Calculated properties

## AgGeBO4 (space group I-4)
r2SCAN meta-GGA results
remark: signs depend on the cell's orientation
second-order non-linear optical coefficient d31: 2.31 pm/V
second-order non-linear optical coefficient d14: -0.85 pm/V

## Li2In2SiS6 (space group Cc)
r2SCAN meta-GGA results
remark: signs depend on the cell's orientation
second-order non-linear optical coefficient d33: -6.88 pm/V
second-order non-linear optical coefficient d11: 6.08 pm/V
second-order non-linear optical coefficient d13: -4.39 pm/V
second-order non-linear optical coefficient d31: 2.37 pm/V
second-order non-linear optical coefficient d32: 2.14 pm/V
second-order non-linear optical coefficient d12: -1.29 pm/V

## Ag₂AlAsS₄ (space group P1, triclinic)
r2SCAN meta-GGA results
remark: signs depend on the cell's orientation
second-order non-linear optical coefficient d11: -6.44 pm/V
second-order non-linear optical coefficient d16: 4.99 pm/V
second-order non-linear optical coefficient d33: 4.33 pm/V
second-order non-linear optical coefficient d13: 1.33 pm/V

## SrB4S7 (space group Pmn21)
r2SCAN meta-GGA results
remark: signs depend on the cell's orientation
second-order non-linear optical coefficient d33: -17.1 pm/V
second-order non-linear optical coefficient d31: 7.15 pm/V
second-order non-linear optical coefficient d32: 4.35 pm/V

## AlNb₃(PO₄)₆ (space group R3, rhombohedral)
r2SCAN meta-GGA results
remark: signs depend on the cell's orientation
second-order non-linear optical coefficient d33: -2.00 pm/V
second-order non-linear optical coefficient d11: -1.35 pm/V
second-order non-linear optical coefficient d22: 1.12 pm/V
second-order non-linear optical coefficient d31: 0.83 pm/V

## CaAgRhF₆ (space group P4₂nm, tetragonal)
r2SCAN meta-GGA results
remark: signs depend on the cell's orientation
second-order non-linear optical coefficient d31: -11.6 pm/V
second-order non-linear optical coefficient d33: 1.76 pm/V

## Bi₂(CO₃)₃ (space group I2₁3, cubic)
r2SCAN meta-GGA results
remark: signs depend on the cell's orientation
second-order non-linear optical coefficient d14: 1.70 pm/V

## Ca3Ga3TaSi2O14 (space group P321)
r2SCAN meta-GGA results
remark: signs depend on the cell's orientation
second-order non-linear optical coefficient d11: -0.89 pm/V

## ordered ZnTe₀.₂₅Se₀.₅S₀.₂₅ (space group I4̄2m, tetragonal)
r2SCAN meta-GGA results
remark: signs depend on the cell's orientation
second-order non-linear optical coefficient d14: 24.3 pm/V

## MoO2F2 (space group Pmc21)
r2SCAN meta-GGA results
remark: signs depend on the cell's orientation
second-order non-linear optical coefficient d33: -12.2 pm/V
second-order non-linear optical coefficient d31: -0.58 pm/V
second-order non-linear optical coefficient d32: 0.31 pm/V

## high-temperature cubic RbClO₄
r2SCAN meta-GGA results
remark: signs depend on the cell's orientation
second-order non-linear optical coefficient d14: -0.44 pm/V

## BaYMgNbO₆ (space group P1, triclinic)
r2SCAN meta-GGA results
remark: signs depend on the cell's orientation
second-order non-linear optical coefficient d12: -3.49 pm/V
second-order non-linear optical coefficient d11: 2.58 pm/V
second-order non-linear optical coefficient d22: -2.03 pm/V
second-order non-linear optical coefficient d23: 1.85 pm/V
second-order non-linear optical coefficient d13: 1.44 pm/V
second-order non-linear optical coefficient d31: -1.34 pm/V

## SnO (space group Pmn2₁, orthorhombic)
r2SCAN meta-GGA results
remark: signs depend on the cell's orientation
second-order non-linear optical coefficient d31: -13.9 pm/V
second-order non-linear optical coefficient d33: -0.59 pm/V
second-order non-linear optical coefficient d32: -0.57 pm/V

## CdAl₄P₄Se (space group R3m, rhombohedral)
r2SCAN meta-GGA results
remark: signs depend on the cell's orientation
second-order non-linear optical coefficient d33: 25.4 pm/V
second-order non-linear optical coefficient d22: -14.8 pm/V
second-order non-linear optical coefficient d31: -11.0 pm/V

## KHg2(SO3)Cl3 (space group Cmc21)
r2SCAN meta-GGA results
remark: signs depend on the cell's orientation
second-order non-linear optical coefficient d33: -3.51 pm/V
second-order non-linear optical coefficient d31: 1.85 pm/V
second-order non-linear optical coefficient d32: 0.83 pm/V

## In₂AlN₃ (space group Cmc2₁, orthorhombic)
r2SCAN meta-GGA results
remark: signs depend on the cell's orientation
second-order non-linear optical coefficient d33: 5.37 pm/V
second-order non-linear optical coefficient d31: -2.31 pm/V
second-order non-linear optical coefficient d32: 1.72 pm/V